{"compound": "Rb7InGe8Te12", "space_group": "R3", "method": "r²SCAN+rVV10", "unit cell volume (hexagonal axes, 84 atoms) [Å³]": 3016, "volume per atom [Å³]": 35.91}
{"compound": "YHSe", "space_group": "P-6m2", "method": "r²SCAN+rVV10", "unit cell volume [Å³]": 49.47, "number of atoms in the cell": 3, "volume per atom [Å³]": 16.49}
{"compound": "yttrium rhodium nickel boride (YRh2NiB)", "space_group": "P4/mmm", "method": "hybrid DFT (HSE06)", "conventional cell volume (Z = 1) [Å³]": 68.74}
{"compound": "ZrSnS4", "space_group": "Cm", "method": "HSE06+D3", "unit cell volume [Å³]": 567.0, "number of formula units Z": 4}
{"compound": "MgHgZn2Te4", "space_group": "P-4m2", "method": "PET-OMat-S (machine-learned potential)", "conventional cell volume [Å³]": 260.1, "number of atoms in the cell": 8}
{"compound": "TaRu", "space_group": "P4/nmm", "method": "DFT (r2SCAN)", "cell volume V (Z = 2) [Å³]": 64.05, "volume per atom [Å³]": 16.01}
{"compound": "zinc tungstate", "space_group": "P2/c", "method": "DFT (PBE)", "unit cell volume [Å³]": 137.2, "number of atoms in the cell": 12}
{"compound": "Fe-Co-Pd compound Fe3Co10Pd", "space_group": "P3m1", "method": "EAM (force field)", "cell volume [Å³]": 161.3, "number of atoms in the cell": 14}
{"compound": "Sr2MnGe2OS6", "space_group": "P-421m", "method": "DFT (r2SCAN)", "unit cell volume [Å³]": 565.9, "number of formula units Z": 2}
{"compound": "MgCd2HgSeTe3", "space_group": "Cm", "method": "DFT (r2SCAN)", "unit cell volume [Å³]": 532.8, "number of formula units Z": 2}
{"compound": "Ag-Sn compound Ag3Sn7", "space_group": "Im-3m", "method": "r²SCAN+rVV10", "unit cell volume [Å³]": 987.2, "number of atoms in the cell": 40, "volume per atom [Å³]": 24.68}
{"compound": "magnesium zinc nitride (Mg2ZnN2)", "space_group": "P3m1", "method": "hybrid DFT (HSE06)", "unit cell volume (5 atoms) [Å³]": 56.65}
{"compound": "InGa3P3Sb", "space_group": "P3m1", "method": "DFT (LDA)", "unit cell volume [Å³]": 183.6, "number of formula units Z": 1}
{"compound": "yttrium platinum silicide (Y2Pt3Si)", "space_group": "R-3m", "method": "DFT (PBEsol)", "unit cell volume (hexagonal axes) [Å³]": 317.3, "number of atoms in the cell": 18}
{"compound": "CsCl-type ScAg", "method": "PET-MAD-S 1.6 (machine-learned potential)", "conventional cell volume [Å³]": 40.09, "number of formula units Z": 1, "volume per atom [Å³]": 20.04}
{"compound": "barium titanium tin oxide (Ba2TiSnO6)", "space_group": "Fm-3m", "method": "DFT (PBEsol)", "conventional cell volume [Å³]": 529.3, "number of atoms in the cell": 40}